Computed values

Compound & Space group & Functional & Result \\
\hline
NpO2F2 & R-3m & r2SCAN+D3(BJ) & volume of the unit cell (hexagonal axes) 231.8 Å³; number of atoms in the cell 15 \\
Ir2CoTa & I-4m2, #119 & HSE12s & volume of the unit cell 110.8 Å³; number of formula units Z 2 \\
BaB2SnO6 & R-3, #148 & r2SCANh & volume of the unit cell (hexagonal axes) 385.2 Å³; number of atoms in the cell 30; volume per atom 12.84 Å³ \\
NiGeTeO6 & P-31c, #163 & HSE06 & volume of the unit cell (Z = 2) 190.4 Å³ \\
VPa2O6 & C2/m, #12 & r2SCAN+rVV10 & volume of the unit cell 220.7 Å³; number of formula units Z 2; volume per atom 12.26 Å³ \\
CdZn3S3Te & Imm2 & PET-OMat-S (machine-learned potential) & volume of the unit cell (32 atoms) 764.3 Å³; volume per atom 23.88 Å³ \\
CdPbSSe & P3m1, #156 & PET-MAD-S 1.6 (machine-learned potential) & volume of the unit cell (Z = 1) 99.70 Å³ \\
CoPtMo & Cmmm, #65 & HISS+SOC & volume of the unit cell 164.8 Å³; number of formula units Z 4 \\
dolomite (MgCaC2O6) & - & PBEsol & volume of the unit cell (hexagonal axes) 318.7 Å³; number of formula units Z 3 \\
NbRu2SrO6 & Fm-3m, #225 & SevenNet-0 (machine-learned potential) & volume of the unit cell 474.3 Å³; number of formula units Z 4 \\
BaAgScS3 & P21/m & r2SCAN & volume of the unit cell (12 atoms) 279.8 Å³; volume per atom 23.32 Å³ \\
BeMgSi2P4 & I-4, #82 & PBEsol & volume of the unit cell (Z = 2) 297.4 Å³ \\
Na4Ca2CS2 & P4/mmm & PET-OMat-S (machine-learned potential) & volume of the unit cell (Z = 1) 207.7 Å³ \\
Ir6FeMn3 & P4/mmm, #123 & r2SCAN & volume of the unit cell (20 atoms) 272.8 Å³ \\
PaPbBr6 & R-3, #148 & r2SCAN+rVV10 & volume of the unit cell (hexagonal axes, 24 atoms) 840.0 Å³ \\
Pt5FeMn4 & P4/m, #83 & r2SCAN & volume of the unit cell 146.2 Å³; number of atoms in the cell 10 \\